Computed values

| formula | space group | theory | result | experiment |
|---|---|---|---|---|
| Mg3Ga6Al | Immm | r²SCAN | energy above the convex hull 100 meV per atom; crystal binding energy relative to isolated atoms 2.61 eV/atom; Fermi-level density of states 0.33 per eV per atom; bare electronic specific heat coefficient γ 7.7 mJ/(mol K²); crystal density 4.66 g/cc | - |
| TbVB4 | Pbam | r²SCAN | energy above the convex hull 0.0 meV per atom; Fermi-level density of states 0.18 per eV per atom; bare electronic specific heat coefficient γ 2.52 mJ/(mol K²); crystal density 6.97 g/cc | - |
| YNb2Co9 | R-3m, rhombohedral | r²SCAN | energy above the convex hull 44 meV per atom; crystal binding energy relative to isolated atoms 5.01 eV/atom; Fermi-level density of states 1.14 per eV per atom; bare electronic specific heat coefficient γ 32.3 mJ/(mol K²); crystal density 8.41 g/cc | - |
| La6Co2Ag | Immm | r²SCAN | energy above the convex hull 27 meV per atom; crystal binding energy relative to isolated atoms 4.07 eV/atom; Fermi-level density of states 0.79 per eV per atom; bare electronic specific heat coefficient γ 16.74 mJ/(mol K²); crystal density 6.87 g/cc | - |
| Ca2NiC2 | C2/c, monoclinic | r²SCAN | energy above the convex hull 58 meV per atom; crystal binding energy relative to isolated atoms 4.99 eV/atom; Fermi-level density of states 0.48 per eV per atom; bare electronic specific heat coefficient γ 5.60 mJ/(mol K²); crystal density 3.17 g/cc | - |
| LaIrIn2 | Cmcm | r²SCAN | energy above the convex hull 0.0 meV per atom; crystal binding energy relative to isolated atoms 4.66 eV/atom; Fermi-level density of states 0.46 per eV per atom; bare electronic specific heat coefficient γ 4.32 mJ/(mol K²); crystal density 9.96 g/cc; energy of formation including the spin-orbit interaction -0.694 eV/atom | - |
| La6Ag3Au | P21/m | r²SCAN | energy above the convex hull 27 meV per atom; crystal binding energy relative to isolated atoms 3.89 eV/atom; Fermi-level density of states 0.88 per eV per atom; bare electronic specific heat coefficient γ 20.7 mJ/(mol K²); crystal density 7.55 g/cc; energy of formation including the spin-orbit interaction -0.333 eV/atom | - |
| LaPt2Al3 | P6/mmm, hexagonal | r²SCAN | energy above the convex hull 76 meV per atom; crystal binding energy relative to isolated atoms 5.39 eV/atom; Fermi-level density of states 0.49 per eV per atom; bare electronic specific heat coefficient γ 6.96 mJ/(mol K²); crystal density 9.09 g/cc; energy of formation including the spin-orbit interaction -1.030 eV/atom | - |
| TaCoB2 | Pnma | r²SCAN | energy above the convex hull 18 meV per atom; crystal binding energy relative to isolated atoms 6.88 eV/atom; Fermi-level density of states 0.33 per eV per atom; bare electronic specific heat coefficient γ 3.08 mJ/(mol K²); crystal density 11.56 g/cc; energy of formation including the spin-orbit interaction -0.610 eV/atom | - |
| MgNbCo2 | Fm-3m, cubic | r²SCAN | energy above the convex hull 12 meV per atom; crystal binding energy relative to isolated atoms 4.45 eV/atom; Fermi-level density of states 0.35 per eV per atom; bare electronic specific heat coefficient γ 3.28 mJ/(mol K²); crystal density 7.00 g/cc | - |
| BaNi2Sn2 | C2/m | r²SCAN | energy above the convex hull 37 meV per atom; crystal binding energy relative to isolated atoms 3.98 eV/atom; Fermi-level density of states 0.45 per eV per atom; bare electronic specific heat coefficient γ 5.25 mJ/(mol K²); crystal density 6.99 g/cc; energy of formation including the spin-orbit interaction -0.410 eV/atom | - |
| La4Pt2In | Pbam | r²SCAN | energy above the convex hull 100 meV per atom; crystal binding energy relative to isolated atoms 5.07 eV/atom; Fermi-level density of states 0.67 per eV per atom; bare electronic specific heat coefficient γ 10.99 mJ/(mol K²); crystal density 8.64 g/cc; energy of formation including the spin-orbit interaction -0.846 eV/atom | - |
| Sc6As2P3S | C2/m, monoclinic | r²SCAN | energy above the convex hull 6 meV per atom; crystal binding energy relative to isolated atoms 5.35 eV/atom; Fermi-level density of states 0.17 per eV per atom; bare electronic specific heat coefficient γ 4.8 mJ/(mol K²); crystal density 3.93 g/cc | - |
| Ba2Sb3 | Immm | r2SCAN+rVV10 | energy above the convex hull 39 meV per atom; crystal binding energy relative to isolated atoms 3.59 eV/atom; Fermi-level density of states 0.41 per eV per atom; bare electronic specific heat coefficient γ 4.85 mJ/(mol K²); crystal density 5.95 g/cc; energy of formation including the spin-orbit interaction -1.021 eV/atom | - |
| Ba2SbSe3 | Immm, orthorhombic | r2SCAN+rVV10 | energy above the convex hull 99 meV per atom; crystal binding energy relative to isolated atoms 4.16 eV/atom; Fermi-level density of states 0.17 per eV per atom; bare electronic specific heat coefficient γ 2.34 mJ/(mol K²); crystal density 5.39 g/cc; energy of formation including the spin-orbit interaction -1.597 eV/atom | - |
| ZrPdCuIn | F-43m, cubic | r²SCAN | energy above the convex hull 0.0 meV per atom; crystal binding energy relative to isolated atoms 4.55 eV/atom; Fermi-level density of states 0.37 per eV per atom; bare electronic specific heat coefficient γ 3.48 mJ/(mol K²); crystal density 9.12 g/cc | - |
| La3CeNd2N6 | C2/m | r²SCAN | energy above the convex hull 1 meV per atom; Fermi-level density of states 0.24 per eV per atom; bare electronic specific heat coefficient γ 6.8 mJ/(mol K²); crystal density 7.33 g/cc | - |
| ThSiSe | I4/mmm, tetragonal | r²SCAN | energy above the convex hull 18 meV per atom; crystal binding energy relative to isolated atoms 5.73 eV/atom; Fermi-level density of states 0.13 per eV per atom; bare electronic specific heat coefficient γ 0.93 mJ/(mol K²); crystal density 7.92 g/cc; energy of formation including the spin-orbit interaction -1.347 eV/atom | ThSiSe (tetragonal, P4/nmm): density 7.96 g/cm³ (directly measured density) |
| Ca4ZrPd5 | P4/mmm, tetragonal | r²SCAN | energy above the convex hull 16 meV per atom; crystal binding energy relative to isolated atoms 4.12 eV/atom; Fermi-level density of states 0.41 per eV per atom; bare electronic specific heat coefficient γ 9.7 mJ/(mol K²); crystal density 6.18 g/cc | - |
| Mg6Zn7 | R-3m, rhombohedral | r²SCAN | energy above the convex hull 17 meV per atom; crystal binding energy relative to isolated atoms 1.70 eV/atom; Fermi-level density of states 0.29 per eV per atom; bare electronic specific heat coefficient γ 8.8 mJ/(mol K²); crystal density 4.49 g/cc | - |
| Sc2HfCo | Pnma | r²SCAN | energy above the convex hull 94 meV per atom; crystal binding energy relative to isolated atoms 4.90 eV/atom; Fermi-level density of states 0.97 per eV per atom; bare electronic specific heat coefficient γ 9.12 mJ/(mol K²); crystal density 6.84 g/cc; energy of formation including the spin-orbit interaction -0.116 eV/atom | - |
| Sr3PtAg | P21/c | r²SCAN | energy above the convex hull 34 meV per atom; crystal binding energy relative to isolated atoms 3.30 eV/atom; Fermi-level density of states 0.51 per eV per atom; bare electronic specific heat coefficient γ 6.05 mJ/(mol K²); crystal density 5.57 g/cc; energy of formation including the spin-orbit interaction -0.484 eV/atom | - |
| NbFeAl | Amm2, orthorhombic | r²SCAN | energy above the convex hull 3 meV per atom; crystal binding energy relative to isolated atoms 5.20 eV/atom; Fermi-level density of states 0.57 per eV per atom; bare electronic specific heat coefficient γ 4.02 mJ/(mol K²); crystal density 6.70 g/cc | - |
| Mn2MoO6 | P42/mnm, tetragonal | r2SCAN+U | energy above the convex hull 41 meV per atom; Fermi-level density of states 0.18 per eV per atom; bare electronic specific heat coefficient γ 3.78 mJ/(mol K²); crystal density 5.39 g/cc | - |